First-principles data

| Formula | Space group | Theory | Remark | Result |
|---|---|---|---|---|
| Al | Fm-3m | GGA-PBEsol | - | volume of the conventional unit cell (4 atoms) 64.99 Å³ |
| SrRh$_4$B$_4$ | P4$_2$/n | r²SCAN | - | volume of the conventional unit cell (18 atoms) 229.0 Å³; volume per atom 12.72 Å³ |
| CsAg$_2$Cl$_3$ | Immm | GAM | - | volume of the conventional unit cell (Z = 2) 370.6 Å³ |
| Cu$_3$Ga$_4$Se$_8$ | P$\bar{4}$ | r²SCAN | - | volume of the conventional unit cell 339.4 Å³; number of formula units Z 1; volume per atom 22.63 Å³ |
| BaSrCu$_4$As$_4$ | P4mm | r²SCAN | - | volume of the conventional unit cell 192.5 Å³; number of formula units Z 1; volume per atom 19.25 Å³ |
| LuZr$_2$As$_3$ | R$\bar{3}$m | r²SCAN | - | volume of the conventional unit cell (hexagonal axes, 36 atoms) 763.2 Å³ |
| C54-titanium disilicide | - | LDA | - | volume of the conventional unit cell 324.8 Å³; number of formula units Z 8; volume per atom 13.54 Å³ |
| GdRuO$_3$ perovskite | - | r²SCAN | - | volume of the conventional unit cell 234.2 Å³; number of atoms in the cell 20; volume per atom 11.71 Å³ |
| ZrTaSiN | R3m | LDA | - | volume of the conventional unit cell (hexagonal axes, Z = 3) 169.3 Å³ |
| tetragonal barium titanate | P4mm | r2SCANh | - | volume of the conventional unit cell (5 atoms) 64.50 Å³ |
| ThNiSb | P$\bar{6}$2m | r²SCAN | - | volume of the conventional unit cell (Z = 3) 204.0 Å³; volume per atom 22.67 Å³ |
| NbVN$_2$ | Pmm2 | GGA-PBEsol | - | volume of the conventional unit cell 38.19 Å³; number of formula units Z 1; volume per atom 9.549 Å³ |
| HfTi$_2$MoN$_4$ | P2/m | GGA-PBEsol | - | volume of the conventional unit cell (Z = 2) 159.7 Å³ |
| C2N2S2 | C2/c | r2SCAN+D4 | - | volume of the conventional unit cell (Z = 4) 458.2 Å³ |
| Sr$_4$MgZnPt$_6$F$_{36}$ | P1 | r2SCAN0 | - | volume of the conventional unit cell 684.5 Å³; number of formula units Z 1 |
| SiGe$_2$ | C222$_1$ | GFN1-xTB (tight binding) | - | volume of the conventional unit cell (24 atoms) 518.8 Å³; volume per atom 21.62 Å³ |
| Ba$_2$TiVS$_6$ | P$\bar{3}$m1 | SevenNet-0 (machine-learned potential) | - | volume of the conventional unit cell (10 atoms) 231.5 Å³ |
| Cd3HgS4 | Amm2 | PET-OMat-S (machine-learned potential) | - | volume of the conventional unit cell 421.5 Å³; number of formula units Z 2 |
| Rb$_3$Ag$_3$Nb$_2$S$_8$ | C2 | r2SCAN+rVV10 | - | volume of the conventional unit cell (32 atoms) 884.5 Å³ |
| Pt$_3$Hg$_3$Mg$_2$ | Pm | PET-OMat-S (machine-learned potential) | - | volume of the conventional unit cell (8 atoms) 155.3 Å³ |
| Ti$_2$Au$_2$C | R$\bar{3}$m | r²SCAN | - | volume of the conventional unit cell (hexagonal axes) 220.8 Å³; number of atoms in the cell 15 |
| MnPdTe$_2$ | P$\bar{3}$m1 | GGA-PBEsol | - | volume of the conventional unit cell 84.91 Å³; number of atoms in the cell 4 |
| Cs$_4$MgBi$_2$ | R$\bar{3}$m | r²SCAN | - | volume of the conventional unit cell (hexagonal axes) 1252 Å³; number of formula units Z 3 |
| Rb$_3$CeHo$_2$S$_6$ | C2/m | r2SCAN+rVV10 | - | volume of the conventional unit cell 661.9 Å³; number of atoms in the cell 24 |
| Cs3K3P2 | R-3m | HSE | - | volume of the conventional unit cell (hexagonal axes) 1206 Å³; number of atoms in the cell 24; volume per atom 50.25 Å³ |
| selenium monosulfide | P1 | r2SCAN+D3(BJ) | doubtful: it relaxed to a cell whose proportions differ from the given one's by over 8% | volume of the conventional unit cell (6 atoms) 155.5 Å³; volume per atom 25.92 Å³ |
| Ba$_4$PI$_2$Br | P2/m | r2SCAN+rVV10 | - | volume of the conventional unit cell (Z = 1) 309.2 Å³ |
| Sr3Pt2Sb2Cl2 | R-3m | r2SCAN+rVV10 | - | volume of the conventional unit cell (hexagonal axes, 27 atoms) 739.3 Å³ |
| Mg$_2$CaBN$_3$ | P6$_3$/mmc | GGA-PBEsol | - | volume of the conventional unit cell (14 atoms) 198.9 Å³; volume per atom 14.21 Å³ |
| Fe$_2$Ni | Cmcm | PET-OMat-S (machine-learned potential) | - | volume of the conventional unit cell 137.4 Å³; number of atoms in the cell 12 |
| SrPtZn$_2$ | R$\bar{3}$m | BEEF-vdW | - | volume of the conventional unit cell (hexagonal axes) 275.0 Å³; number of atoms in the cell 12 |
| GdIrH$_6$ | F$\bar{4}$3m | HSE | - | volume of the conventional unit cell 332.2 Å³; number of atoms in the cell 32 |